Computed values

According to hybrid DFT (HSE06), α-NiS in P6$_3$/mmc has a cell volume (Z = 2) of 52.03 Å³.

According to vdW-DF2, Ir$_3$Al$_5$ in P2/m has a cell volume of 141.7 Å³ and a number of formula units Z of 1.

According to DFT (LDA), MgZnSn in P63/mmc has a cell volume of 115.9 Å³ and a number of formula units Z of 2.

According to DFT (r2SCAN), ordered Ba$_{0.25}$Ca$_{0.75}$Si$_2$ in R32 has a cell volume (hexagonal axes, 36 atoms) of 808.7 Å³.

According to vdW-DF, Sr$_2$Cu$_2$CoO$_2$S$_2$ in I4/mmm has a cell volume (Z = 2) of 301.8 Å³.

According to AM05, ilmenite-type CaSnO$_3$ has a cell volume (hexagonal axes) of 410.4 Å³ and a number of atoms in the cell of 30.

According to DFT (r2SCAN), beta-HgS has a cell volume (Z = 4) of 209.4 Å³.

At the SevenNet-0 (machine-learned potential) level, Nb$_2$OC in Imm2 shows a cell volume of 91.91 Å³, a number of atoms in the cell of 8 and a volume per atom of 11.49 Å³.

At the DFT (r2SCAN) level, MoB3 in R-3m shows a cell volume (hexagonal axes, Z = 6) of 220.0 Å³.

According to DFT (r2SCAN), LaAuInGa$_2$ in C2 has a cell volume (10 atoms) of 221.4 Å³ and a volume per atom of 22.14 Å³.

According to DFT (PBE), tetragonal ErCu2Si2 in I4/mmm, tetragonal has a cell volume of 156.0 Å³ and a number of formula units Z of 2.

At the DFT (PBEsol) level, Sc$_4$HfCd in P4/mmm shows a cell volume of 134.0 Å³, a number of atoms in the cell of 6 and a volume per atom of 22.33 Å³.